Simulation summary

r2SCAN+U predicts that TiRuIrO6 [P42nm] has a total spin moment of 1.00 μB per formula unit.
TM predicts that rubidium manganese fluoride (Rb2MnF5) [P4/mmm] (remark: not the ground state) has a total magnetic moment of 4.0 μB per formula unit.
rev-vdW-DF2 predicts that ScOF [Pmmn] has a total magnetic moment of 0.00 μB/formula unit.
PBEsol+SOC gives intermetallic TaFeNi2 [I4/mmm] (remark: another spin order may be lower) a net moment per formula unit of 1.78 μB.
r²SCAN predicts that strontium cadmium antimonide (Sr3Cd3Sb4) [I-43d] has a net magnetic moment of 0.00 μB per formula unit.
r²SCAN gives nickel ruthenium antimonide (NiRuSb6) [C2/m] a net magnetic moment per formula unit of 0.00 μB.
r2SCAN+rVV10 gives mercury tin arsenide (HgSn2As2) [C2/m] a net moment of 0.00 μB/formula unit.
r²SCAN predicts that intermetallic MnNi2Al3 [P-3m1] has a magnetic moment per formula unit of 0.00 μB.